Computed values

Formula; Space group; Case; Method; Result; measured
Ba2Br6KNa; R3; -; PET-OMAD-S (machine-learned potential); "arithmetic mean of the Voigt and Reuss shear moduli 4.09 GPa; Hill-averaged Young's modulus 11.18 GPa; elastic stiffness constant C11 23.58 GPa; elastic stiffness constant C12 15.17 GPa; elastic stiffness constant C13 11.54 GPa; elastic stiffness constant C33 12.69 GPa"; -
Hf2Si4TaW4Zr; Aem2; 2/2 SL; PET-OMat-S (machine-learned potential); "arithmetic mean of the Voigt and Reuss shear moduli 103.3 GPa; Hill-averaged Young's modulus 264.8 GPa; Voigt-Reuss-Hill Poisson ratio ν_VRH 0.282; polycrystalline longitudinal elastic wave velocity v_l 5.174 km s⁻¹; polycrystalline transverse sound velocity 2.849 km s⁻¹; Debye temperature from elastic constants 374.7 K"; -
CdMgS6Zn4; Cm; -; MACE-MPA-0 (machine-learned potential); "arithmetic mean of the Voigt and Reuss shear moduli 26.49 GPa; Hill-averaged Young's modulus 69.92 GPa; ω_max(Γ) of the simulation cell 313.6 cm⁻¹; energy relative to the composition-weighted average of MgZn2S3 and CdZn2S3 in their Cmc21 forms 0.467 meV atom⁻¹; Voigt-Reuss-Hill Poisson ratio ν_VRH 0.320; polycrystalline longitudinal elastic wave velocity v_l 5.140 km s⁻¹"; -
InPd9Sn2; P4/mmm; -; PET-OMat-S (machine-learned potential); "arithmetic mean of the Voigt and Reuss shear moduli 49.23 GPa; Hill-averaged Young's modulus 132.5 GPa; elastic stiffness constant C11 184.1 GPa; elastic stiffness constant C12 122.5 GPa; elastic stiffness constant C13 122.5 GPa; elastic stiffness constant C33 182.6 GPa"; -
Li2PbF6 (lithium hexafluoroplumbate); R3; -; PET-MAD-S 1.6 (machine-learned potential); "arithmetic mean of the Voigt and Reuss shear moduli 20.03 GPa; Hill-averaged Young's modulus 49.77 GPa; elastic stiffness constant C11 68.24 GPa; elastic stiffness constant C12 22.49 GPa; elastic stiffness constant C13 16.27 GPa; elastic stiffness constant C33 48.79 GPa"; -
KLi3O12Ta4; Im-3; -; SevenNet-l3i5 (machine-learned potential); "arithmetic mean of the Voigt and Reuss shear moduli 98.60 GPa; Hill-averaged Young's modulus 233.6 GPa; elastic stiffness constant C11 313.8 GPa; elastic stiffness constant C12 28.17 GPa; elastic stiffness constant C44 76.66 GPa; Voigt-Reuss-Hill Poisson ratio ν_VRH 0.184"; -
Nb3Ti; Fm-3m; -; PET-OMAD-S (machine-learned potential); "arithmetic mean of the Voigt and Reuss shear moduli 17.60 GPa; Hill-averaged Young's modulus 50.55 GPa; elastic stiffness constant C11 167.2 GPa; elastic stiffness constant C12 115.5 GPa; elastic stiffness constant C44 13.55 GPa; Voigt-Reuss-Hill Poisson ratio ν_VRH 0.436"; Ti0.25Nb0.75 (alloy, Im-3m): Young's modulus 104 GPa (298 K, dynamic impact)
AgAl5Cu2Ni2; C2/m; -; SevenNet-0 (machine-learned potential); "arithmetic mean of the Voigt and Reuss shear moduli 31.07 GPa; Hill-averaged Young's modulus 84.70 GPa; Voigt-Reuss-Hill Poisson ratio ν_VRH 0.363; polycrystalline longitudinal elastic wave velocity v_l 5.066 km s⁻¹; polycrystalline transverse sound velocity 2.350 km s⁻¹; Debye temperature from elastic constants 324.1 K"; -